Simulation summary

Mn$_2$N (dimanganese nitride) (P$\bar{3}$1m)
functional: PBEsol
E$_{form}$: -0.41 eV atom⁻¹

BaPtAl$_2$ (Cmcm), (001) surface plane, slab thickness = 7.3 Å
functional: HSE06
work function Φ: 3.29 eV

Pb2As2O7 (C2/m)
functional: r2SCAN
electron density-of-states effective mass: 0.95 m_e
effective DOS N$_c$ (T = 300 K): 2.3e+19 cm^-3
E$_{CB2}$ − E$_{CB1}$: 1.04 eV
hole effective mass m$_h$*: 1.0 m_e
density of states effective mass of holes: 1.7 m_e
effective density of states at the valence band edge at 300 K: 5.8e+19 cm^-3

orthorhombic Sb2Se3 (Pnma), sheet, 2 layers
functional: PET-OMAD-S+D3(BJ) (machine-learned potential)
cleavage energy: 0.85 J/m²

In$_5$BAlP$_7$ (R3m)
functional: PET-MAD-S 1.6 (machine-learned potential)
compression modulus: 73 GPa

CoFeF$_5$ (Immm)
functional: r2SCAN+U
shortest Fe–F distance: 1.87 Å
shortest Co–F distance: 1.92 Å

Sr$_3$Te$_2$S (P$\bar{3}$m1), n-type carriers
functional: HSE06 + SOC
900 K Seebeck coefficient when doped to 1e+18 carriers per cubic centimeter: -627 μV/K
900 K Seebeck coefficient when doped to 1e+19 carriers per cubic centimeter: -430 μV/K
900 K Seebeck coefficient when doped to 1e+20 carriers per cubic centimeter: -237 μV/K
900 K Seebeck coefficient when doped to 1e+21 carriers per cubic centimeter: -79 μV/K

MgSiS$_3$ (R$\bar{3}$)
functional: evGW0@r2SCAN
calculated minimum direct band gap: 3.334 eV

LaCuOS (lanthanum copper oxysulfide) (P4/nmm), (101) surface plane, La-terminated, with CuO beneath, from the bulk band edges
functional: r2SCAN
surface ionization potential: 2.68 eV

ordered BaGe$_{1.5}$Si$_{0.5}$O$_5$ (Pc)
functional: HSE06
HSE06 Fermi surface complexity factor for electrons: 1
HSE06 conduction-band effective mass in the light-mass direction: 0.49 m_e
maximum eigenvalue of the electron effective mass tensor at the HSE06 level: 0.69 m_e
smallest HSE06 direct gap between the first and second conduction bands near the band edge: 0.86 eV
assured electron Fermi-surface complexity factor N$_v$*K* at the HSE06 level: 1
assured m*$_{DOS}$,e (HSE06): 0.53 m_e

Mg$_2$ZnMoN$_4$ (I$\bar{4}$2m)
functional: r2SCAN
Pugh's ratio B/G: 2.20
speed of sound (longitudinal): 7.15 km s⁻¹
shear-wave speed c$_s$: 3.81 km s⁻¹
mean sound speed: 4.25 km s⁻¹
Debye temperature θ$_D$: 545 K
κ$_{ph}$,min: 1.5 W/(m K)

Tl2Ca2USe6 (C2/m, No. 12)
functional: r2SCAN shifted to the HSE06 gap + SOC
refractive index extrapolated to infinite wavelength: 2.60
high-frequency dielectric constant ε$_∞$: 6.75
refractive index n (λ = 589 nm): 3.01
optical birefringence (λ → ∞): 0.170
birefringence value (Δn) at λ = 589 nm: 0.346
direct absorption onset at α = 1 μm⁻¹: 1.95 eV

thortveitite-type lutetium disilicate, (010) surface plane, Lu-terminated, with 2 O beneath
functional: r2SCAN
surface formation energy: 1.54 J/m²

RbK2AlF6 (P21/c, No. 14)
functional: r2SCAN
electron effective mass along b: 0.56 m_e
m$_e$* perpendicular to that axis: 0.55 m_e

Na$_3$GaNp$_3$S$_8$ (R$\bar{3}$m)
functional: r2SCAN
shortest Ga–S distance: 2.54 Å
shortest Np–S distance: 2.76 Å
shortest Na–S distance: 2.90 Å

PbLa$_2$Br$_8$ (C2/m)
functional: r2SCAN+rVV10
Br 4p orbital occupancy per atom: 5.4
occupied Br 4p band centre relative to the VBM: -1.88 eV